First-principles data

Task: estimate the r2SCAN meta-GGA result for W₅RhIr₆ (Immm, orthorhombic).
Answer: enthalpy of formation -0.27 eV/atom

Q: What does MACE-MPA-0 (machine-learned potential) give for ScAl₄N₅ (I-4m2, tetragonal)?
A: The volume is 11.4 A^3/atom.

Q: What does HSE06 hybrid DFT give for Li₂SiTe₃ (Imm2, orthorhombic)?
A: The computed minimum direct energy gap is 0.903 eV and the hole conductivity effective mass (directional harmonic mean) is 0.678 m_e.

Q: What does r2SCAN meta-GGA give for Y2CoTi2N5 (C2/m)?
A: The computed Eg (direct) is 0.61 eV.

Q: What does r²SCAN+rVV10 give for Cd₂MnTe₃ (P3m1, trigonal)?
A: The Cd 4d orbital occupancy per atom is 10, the cadmium 4d band centre (filled states only, valence band top at zero) is -8.32 eV, the Mn 3d orbital occupancy per atom is 5.4, the manganese 3d band centre (filled states only, valence band top at zero) is -3.04 eV, the Te 5s orbital occupancy per atom is 1.9 and the tellurium 5s band centre (filled states only, valence band top at zero) is -10.82 eV.

Task: estimate the HSE06 + SOC result for holes in BiSb3Te6 (Cm).
Answer: peak relaxation-time-normalized power factor at room temperature 20 ×10¹⁰ W/(m K² s), peak relaxation-time-normalized power factor at 600 K 38 ×10¹⁰ W/(m K² s) and peak relaxation-time-normalized power factor at 900 K 48 ×10¹⁰ W/(m K² s)

Task: estimate the r2SCAN meta-GGA result for WFeB (Pnma, orthorhombic).
Answer: zz component of the W electric-field-gradient tensor in its principal axis system -4.44 ×10²¹ V/m², W quadrupolar asymmetry parameter ηQ 0.69, zz component of the Fe electric-field-gradient tensor in its principal axis system -0.70 ×10²¹ V/m², Fe quadrupolar asymmetry parameter ηQ 0.63, zz component of the B electric-field-gradient tensor in its principal axis system -0.19 ×10²¹ V/m² and B quadrupolar asymmetry parameter ηQ 0.84

Task: estimate the r2SCAN meta-GGA result for Li₃PaSe₄ (P2/c, monoclinic).
Answer: me* at 8° from c 15 m_e and effective mass of conduction electrons along a direction inclined 8° to the reciprocal lattice vector a* 22 m_e

Task: estimate the r2SCAN meta-GGA result for La4RuCd (F-43m).
Answer: computed Eg 0.00 eV

Q: What does r2SCAN meta-GGA give for Zr₇As₈ (Fm-3m, cubic)?
A: The volume is 21.4 A^3/atom.

Task: estimate the r2SCAN meta-GGA result for Ba₃Al₂Si₂ (Immm, orthorhombic).
Answer: resistivity ρ at 300 K 88.0 uOhm cm

Task: estimate the r2SCAN meta-GGA result for Zr₃NbC₂N₂ (R-3m, rhombohedral).
Answer: Im ε_inter at ħω = 0.5 eV 52, Im ε_inter at ħω = 0.75 eV 42, Im ε_inter at ħω = 1 eV 16, Im ε_inter at ħω = 1.25 eV 7.7, Im ε_inter at ħω = 1.5 eV 4.0 and Im ε_inter at ħω = 2 eV 2.6

Task: estimate the HSE06 hybrid DFT result for MgAlIn₂ (I-4m2, tetragonal) (biaxially strained by +3% in the (001) plane).
Answer: lowest q = 0 optical phonon frequency ν_opt (minus sign if imaginary) 82.79 1/cm

Q: What does r2SCAN meta-GGA give for Fe₂Co (I4/mmm, tetragonal) (4 GPa)?
A: The lowest q = 0 optical phonon frequency ν_opt (minus sign if imaginary) is 254.4 1/cm.

Task: estimate the r2SCAN meta-GGA result for Ni₂TaAl (Fm-3m, cubic).
Answer: resistivity ρ at 300 K 62.5 uOhm cm

Task: estimate the r2SCAN meta-GGA result for TiSi2O6 (C2/c).
Answer: shear modulus G 72 GPa and Young's modulus E 178 GPa